## defect chalcopyrite mercury gallium telluride
r2SCAN+rVV10 results
mean atoms-in-molecules (AIM) charge on Hg: 0.14 e
mean atoms-in-molecules (AIM) charge on Ga: 0.68 e
mean atoms-in-molecules (AIM) charge on Te: -0.38 e

## CaAu2Zn10 [Fmmm]
r²SCAN results
mean atoms-in-molecules (AIM) charge on Ca: 1.40 e
mean atoms-in-molecules (AIM) charge on Au: -0.83 e
mean atoms-in-molecules (AIM) charge on Zn: 0.03 e

## BaSnOS [Pbcm]
r2SCAN+rVV10 results
mean atoms-in-molecules (AIM) charge on Ba: 1.51 e
mean atoms-in-molecules (AIM) charge on Sn: 1.11 e
mean atoms-in-molecules (AIM) charge on O: -1.36 e
mean atoms-in-molecules (AIM) charge on S: -1.26 e

## La2Pt5Cu5 [Pmmm, No. 47]
r²SCAN results
mean atoms-in-molecules (AIM) charge on La: 1.71 e
mean atoms-in-molecules (AIM) charge on Pt: -0.77 e
mean atoms-in-molecules (AIM) charge on Cu: 0.08 e

## HfRhIrPt [Pmmm, No. 47]
r²SCAN results
mean atoms-in-molecules (AIM) charge on Hf: 1.89 e
mean atoms-in-molecules (AIM) charge on Rh: -0.37 e
mean atoms-in-molecules (AIM) charge on Ir: -0.72 e
mean atoms-in-molecules (AIM) charge on Pt: -0.81 e

## Ca2La5Si2 [Cmce, No. 64]
r²SCAN results
mean atoms-in-molecules (AIM) charge on Ca: 0.44 e
mean atoms-in-molecules (AIM) charge on La: 0.49 e
mean atoms-in-molecules (AIM) charge on Si: -1.66 e

## NaNpSnBr6 [P-31c, No. 163]
r2SCAN+U results
mean atoms-in-molecules (AIM) charge on Na: 0.88 e
mean atoms-in-molecules (AIM) charge on Np: 2.00 e
mean atoms-in-molecules (AIM) charge on Sn: 1.26 e
mean atoms-in-molecules (AIM) charge on Br: -0.69 e

## V5O12 [P1, No. 1]
r2SCAN+U results
mean atoms-in-molecules (AIM) charge on V: 2.32 e
mean atoms-in-molecules (AIM) charge on O: -0.97 e

## Ca3AuAl3Sn2 [P-62m]
r²SCAN results
mean atoms-in-molecules (AIM) charge on Ca: 1.35 e
mean atoms-in-molecules (AIM) charge on Au: -2.69 e
mean atoms-in-molecules (AIM) charge on Al: 0.78 e
mean atoms-in-molecules (AIM) charge on Sn: -1.85 e

## Sc3ZrIr4 [R-3m, No. 166]
r²SCAN results
mean atoms-in-molecules (AIM) charge on Sc: 1.64 e
mean atoms-in-molecules (AIM) charge on Zr: 1.78 e
mean atoms-in-molecules (AIM) charge on Ir: -1.68 e

## alpha′-europium(II) orthosilicate
r²SCAN results
mean atoms-in-molecules (AIM) charge on Eu: 1.60 e
mean atoms-in-molecules (AIM) charge on Si: 3.29 e
mean atoms-in-molecules (AIM) charge on O: -1.62 e

## Fe3Co4 [R-3m, No. 166]
r²SCAN results
mean atoms-in-molecules (AIM) charge on Fe: 0.24 e
mean atoms-in-molecules (AIM) charge on Co: -0.18 e